Formula, Symmetry, System, Functional, Remark, Result
monoclinic ordered In0.25Al0.75N, "Cm, monoclinic", indium vacancy (V_In), r2SCAN with HSE06 band edges, -, unpaired electrons (charge -3) 0.00
PdGeSeS2, C2/m, N on Se's site, r2SCAN+rVV10 with HSE06 band edges, -, unpaired electrons (charge +1) 0.00; unpaired electrons (charge 0) 1; unpaired electrons (charge -1) 0.00
ScInSe2, R3m, Ni on Sc's site, r2SCAN+rVV10 with HSE06 band edges, further charges may be stable, unpaired electrons (charge -1) 2; unpaired electrons (charge -3) 0.00
double perovskite La2MgGeO6, -, nickel on the magnesium site (Ni_Mg), r2SCAN with HSE06 band edges, further charges may be stable, unpaired electrons (charge +2) 0.00; unpaired electrons (charge 0) 2; unpaired electrons (charge -2) 0.00
hexagonal perovskite Ba5Ta4O15, -, hydrogen interstitial defect (H_i), r2SCAN with HSE06 band edges, -, unpaired electrons (charge +1) 0.00; unpaired electrons (charge 0) 1; unpaired electrons (charge -1) 0.00
monoclinic ordered Ga0.75Al0.25N, "Cm, monoclinic", "nitrogen vacancy (V_N), site 2a at 0.44 0 0.77", r2SCAN with HSE06 band edges, -, unpaired electrons (charge +3) 0.00; unpaired electrons (charge +2) 1; unpaired electrons (charge +1) 0.00; unpaired electrons (charge 0) 1; unpaired electrons (charge -1) 0.00
spinel ZnGa2O4, "Fd-3m, cubic", gallium vacancy (V_Ga), r2SCAN with HSE06 band edges, -, unpaired electrons (charge -2) 1; unpaired electrons (charge -3) 0.00
monoclinic Cd2(SO4)(OH)2, "C2/c, monoclinic", oxygen self-interstitial (O_i), r2SCAN with HSE06 band edges, -, unpaired electrons (charge +1) 1; unpaired electrons (charge 0) 0.00; unpaired electrons (charge -2) 0.00
monoclinic Na3ScF6, -, "fluorine vacancy (V_F), site 4e at 0.15 0.18 0.45", r2SCAN with HSE06 band edges, -, unpaired electrons (charge +1) 0.00; unpaired electrons (charge 0) 1; unpaired electrons (charge -1) 0.00
BiB2O4F, P32, Pb on Bi's site, r2SCAN with HSE06 band edges, -, unpaired electrons (charge +1) 0.00; unpaired electrons (charge 0) 1; unpaired electrons (charge -1) 0.00
kyawthuite (BiSbO4), -, antimony self-interstitial (Sb_i), r2SCAN with HSE06 band edges, further charges may be stable, unpaired electrons (charge +5) 0.00; unpaired electrons (charge +3) 0.00; unpaired electrons (charge +2) 1; unpaired electrons (charge +1) 0.00
orthorhombic strontium aluminum selenide (SrAl2Se4), "Cccm, orthorhombic", "nitrogen on the selenium site (N_Se), site 8l at 0.24 0.92 0", r2SCAN+rVV10 with HSE06 band edges, -, unpaired electrons (charge +1) 0.00; unpaired electrons (charge 0) 1; unpaired electrons (charge -1) 0.00
cubic NaBa4Sb3O12, "Im-3m, cubic", silicon on the antimony site (Si_Sb), r2SCAN with HSE06 band edges, further charges may be stable, unpaired electrons (charge +1) 0.00; unpaired electrons (charge 0) 1; unpaired electrons (charge -1) 0.00
tetragonal strontium gallium niobium oxide (Sr2GaNbO6), "I4/m, tetragonal", niobium on the gallium site (Nb_Ga), r2SCAN with HSE06 band edges, further charges may be stable, unpaired electrons (charge +2) 0.00; unpaired electrons (charge +1) 1; unpaired electrons (charge 0) 2; unpaired electrons (charge -1) 3
rocksalt SrTe, "Fm-3m, cubic", lanthanum on the strontium site (La_Sr), r2SCAN+rVV10 with HSE06 band edges, further charges may be stable, unpaired electrons (charge +1) 0.00; unpaired electrons (charge 0) 1
orthorhombic Li4Ca(BO3)2, "Pnnm, orthorhombic", boron vacancy (V_B), r2SCAN with HSE06 band edges, -, unpaired electrons (charge +2) 1; unpaired electrons (charge +1) 0.00; unpaired electrons (charge 0) 1; unpaired electrons (charge -1) 0.00; unpaired electrons (charge -2) 1; unpaired electrons (charge -3) 0.00
trigonal Li2Pt(IO3)6, "P3, trigonal", "zinc on the lithium site (Zn_Li), site 1a at 0 0 0", r2SCAN with HSE06 band edges, -, unpaired electrons (charge +1) 0.00; unpaired electrons (charge 0) 1; unpaired electrons (charge -1) 0.00
Ba3Al4O9, P-1, "K on Ba's site, site 2i at 0.3 0.22 0.46", r2SCAN with HSE06 band edges, further charges may be stable, unpaired electrons (charge 0) 1; unpaired electrons (charge -1) 0.00
monoclinic calcium niobium oxide (Ca4Nb2O9), "P2_1/c, monoclinic", "calcium on the niobium site (Ca_Nb), site 4e at 0.33 0.51 0.16", r2SCAN with HSE06 band edges, -, unpaired electrons (charge +3) 0.00; unpaired electrons (charge +2) 1; unpaired electrons (charge +1) 0.00; unpaired electrons (charge -1) 0.00; unpaired electrons (charge -3) 0.00
delafossite AgInO2, "R-3m, rhombohedral", indium on the silver site (In_Ag), r2SCAN with HSE06 band edges, further charges may be stable, unpaired electrons (charge +2) 0.00; unpaired electrons (charge +1) 1; unpaired electrons (charge 0) 0.00
ZnMoTeO6, P21212, "O vacancy, site 4c at 0.15 0.28 0.57", r2SCAN+rVV10 with HSE06 band edges, -, unpaired electrons (charge +2) 0.00; unpaired electrons (charge +1) 1; unpaired electrons (charge 0) 0.00; unpaired electrons (charge -2) 0.00
rhombohedral sodium cadmium uranium nitride (Na4CdU3N8), "R-3m, rhombohedral", hydrogen interstitial defect (H_i), r2SCAN with HSE06 band edges, -, unpaired electrons (charge +1) 0.00; unpaired electrons (charge 0) 1; unpaired electrons (charge -1) 0.00
orthorhombic ordered Mg0.5Cd0.5Te, "Pmc2_1, orthorhombic", cobalt on the magnesium site (Co_Mg), r2SCAN+rVV10 with HSE06 band edges, -, unpaired electrons (charge 0) 3; unpaired electrons (charge -1) 2
tetragonal barium zirconium oxide (BaZrO3), "I4/mcm, tetragonal", zirconium self-interstitial (Zr_i), r2SCAN with HSE06 band edges, further charges may be stable, unpaired electrons (charge +4) 0.00; unpaired electrons (charge +3) 1; unpaired electrons (charge 0) 2; unpaired electrons (charge -1) 3; unpaired electrons (charge -2) 0.00
SrLaGaO4, I4mm, Ga on La's site, r2SCAN with HSE06 band edges, -, unpaired electrons (charge +1) 1; unpaired electrons (charge 0) 0.00; unpaired electrons (charge -2) 0.00
orthorhombic strontium aluminum arsenide (Sr3AlAs3), "Cmce, orthorhombic", "lanthanum on the strontium site (La_Sr), site 16g at 0.18 0.19 0.87", r2SCAN+rVV10 with HSE06 band edges, further charges may be stable, unpaired electrons (charge +1) 0.00; unpaired electrons (charge 0) 1
Sr3B2S6, C2/c, S on B's site, r2SCAN with HSE06 band edges, -, unpaired electrons (charge +1) 0.00; unpaired electrons (charge 0) 1; unpaired electrons (charge -1) 0.00; unpaired electrons (charge -3) 0.00
triclinic C6H5K2NaO7, "P-1, triclinic", "sulfur on the oxygen site (S_O), site 2i at 0.41 0.09 0.2", r2SCAN+rVV10 with HSE06 band edges, further charges may be stable, unpaired electrons (charge +2) 0.00; unpaired electrons (charge +1) 1; unpaired electrons (charge 0) 0.00
SrCa4O5, C2/m, "Li on Ca's site, site 4i at 0.4 0 0.6", r2SCAN with HSE06 band edges, -, unpaired electrons (charge +2) 1; unpaired electrons (charge +1) 0.00; unpaired electrons (charge 0) 1; unpaired electrons (charge -1) 0.00
GaAl7N8, Cm, "Si on Al's site, site 4b at 0.25 0.25 0.5", r2SCAN with HSE06 band edges, further charges may be stable, unpaired electrons (charge +1) 0.00; unpaired electrons (charge 0) 1
HP2-SiS2, P21/c, "Ti on Si's site, site 4e at 0.37 0.13 0.0", r2SCAN with HSE06 band edges, -, unpaired electrons (charge 0) 0.00; unpaired electrons (charge -1) 1
rhombohedral Ba2SrTeO6, "R-3, rhombohedral", barium vacancy (V_Ba), r2SCAN with HSE06 band edges, further charges may be stable, unpaired electrons (charge 0) 0.00; unpaired electrons (charge -1) 1; unpaired electrons (charge -2) 0.00